Crystal  Symmetry  Theory  E_g^dir − E_g (DD-r2SCANH) [eV]
Al2WO6  P-31m, #162  DD-r²SCANH with spin-orbit coupling  0.51
YF3  P-3c1, #165  DD-r²SCANH with spin-orbit coupling  0.00
Cd2AlTaO6  P2_1/c, #14  DD-r²SCANH with spin-orbit coupling  0.00
NaAsSeS  Cc, #9  DD-r²SCANH with spin-orbit coupling  0.00